Formula & Space group & System & Theory & Remark & Result & experimental value \\
\hline
Chevrel-phase Mo3Te4 & - & T = 600 K & DFT-r2SCAN & - & cubic forces at classical thermal displacements percent of harmonic 25; four phonon percent of heat carrying phonons scattering 5; tunnelling percent of conductivity 5 & - \\
orthorhombic Cd2Hg2SSe3 & Amm2 & - & Stillinger-Weber (force field) & - & volume 27.1 Å³ per atom & - \\
stage-1 RbC8 & - & - & HSEsol & - & energy of formation -0.05 eV per atom & formation enthalpy -0.055 eV/atom \\
tetragonal YMn2Ge2 & I4/mmm & - & DFT-r2SCAN & - & mean on site force constant (Y) 77 N/m; mean on site force constant (Mn) 123 N/m; mean on site force constant (Ge) 144 N/m & - \\
Li3TaO4(001) covered by monoclinic Ga2O3(100) & - & - & r2SCAN+rVV10 with HSE06 band edges & - & valence offset (film less substrate) 0.05 eV; conduction offset (film less substrate) -1.94 eV & - \\
orthorhombic LaIrAg & Imma & - & DFT-PBEsol & - & density of states within about 0.2 eV of the Fermi level 0.519 states/eV per atom & - \\
orthorhombic CsTl2Sn2Cl7 & Imm2 & - & r2SCAN+rVV10 & - & energy above hull 62 meV/atom; cohesive energy 3.18 eV/atom; density 4.21 g/cm³; formation energy with spin-orbit coupling -1.342 eV/atom & - \\
orthorhombic CaYPtSi3 & Imm2 & - & DFT-r2SCAN & - & permittivity at 633 nm (ε1) 0.87; permittivity at 633 nm (ε2) 15 & - \\
monoclinic La4CNCl2 & P2/m & - & DFT-r2SCAN & - & plasma frequency 2.96 eV; rms Fermi velocity 4.86 ×10⁵ m/s; resistivity times mean free path 29.6 ×10⁻¹⁶ Ω m²; lowest plasma frequency 1.04 eV; highest plasma frequency 3.77 eV; resistivity times mean free path along best axis 19.1 ×10⁻¹⁶ Ω m² & - \\
Nb(100) on a CaPtF6(11-20) substrate & - & - & r2SCAN+rVV10 & this method failed a lab check: work of separation & work of separation 5.44 J/m² & - \\
δ-WN & - & shear strain of +5.4% between the [1-100] and [11-20] directions & optB86b-vdW & - & lowest optical phonon at the zone centre (negative if imaginary) 438.6 cm⁻¹ & - \\
tetragonal CeRuAsO & P4/nmm & (100) slab, slab thickness = 12.2 Å & DFT-PBEsol & - & mean distance to the nearest neighbour 2.325 Å; distance between the film's outermost nuclei 10.35 Å; shortest distance between two atoms 2.207 Å & - \\
ScSb(100) on a RuSb2(101) substrate & - & - & r2SCAN+rVV10 & - & shortest distance across 2.84 Å; interface dipole -0.22 eV & - \\
Pt6Si5(001) on a W2C(101) substrate & - & - & r2SCAN+rVV10 & - & work of separation 4.60 J/m²; shortest distance across 2.14 Å; contact potential 0.904 eV & - \\
rhombohedral Ba2PtCuZn6 & R-3m & (10-10) slab, slab thickness = 7.6 Å & PET-OMat-S (machine-learned potential) & - & surface energy 0.64 J/m² & - \\
hexagonal LuInO3 & P6_3cm & - & DFT-r2SCAN & - & largest shear thickness coupling k2 0.0 %; largest clamped film e31f 0.04 C/m²; largest harvesting figure 0.01 GPa & - \\
Zr6AuBi & Pm-3 & - & DFT-r2SCAN & - & permittivity at 633 nm (ε1) -16; permittivity at 633 nm (ε2) 21 & - \\
rhombohedral CdHg2Zn2S5 & R3m & - & DFT-r2SCAN & - & lowest optical phonon at the zone centre (negative if imaginary) 20.18 cm⁻¹ & - \\
triclinic Zn2Cr5(PO4)6 & P-1 & - & r2SCAN+U & - & elastic constant (C11) 327 GPa; elastic constant (C12) 90.5 GPa; elastic constant (C13) 77.7 GPa; elastic constant (C22) 231 GPa; elastic constant (C23) 114 GPa; elastic constant (C33) 211 GPa & - \\
GdTi6Sn4 & R-3m & - & DFT-r2SCAN & - & quadrupole coupling size (Ti) 18.1 MHz; highest NQR line (Ti) 3.87 MHz & - \\
rhombohedral Ag6(AsF6)F6 & R-3 & - & DFT-r2SCAN & - & mean on site force constant (Ag) 83 N/m; mean on site force constant (As) 764 N/m; mean on site force constant (F) 113 N/m & - \\
monoclinic C10H12CdN10O4S2 & P2_1/c & - & r2SCAN+rVV10 & - & mean Bader charge (Cd) 1.29 e; mean Bader charge (C) 0.73 e; mean Bader charge (O) -1.25 e; mean Bader charge (N) -0.65 e; mean Bader charge (H) 0.21 e; mean Bader charge (S) 0.17 e & - \\
CuMnGaSe3 & Cm & at 300 K & DFT-r2SCAN & - & cubic forces at classical thermal displacements percent of harmonic 22; four phonon percent of heat carrying phonons scattering 17; tunnelling percent of conductivity 2 & - \\
rhombohedral SiTe & R3m & - & r2SCAN+rVV10 & - & energy of formation 0.23 eV per atom & - \\